Be3Te4Zn (P-43m), temperature: 300 | Boltzmann equation in r2SCAN+rVV10 | isotropically averaged lattice contribution to the thermal conductivity at 300 K (vdW-corrected r2SCAN) 26.0 W/m·K | lattice thermal conductivity along the least conductive direction at 300 K (BTE, r2SCAN) 26.03 W/m·K | max-to-min anisotropy ratio of the phonon thermal conductivity at 300 K from r²SCAN BTE calculations 1.00 | average relative linewidth ⟨Γ/ω⟩ at 300 K from the r2SCAN phonon Boltzmann equation 0.42 % | relative coherence contribution to the lattice thermal conductivity at 300 K (BTE, r2SCAN) 0.61 %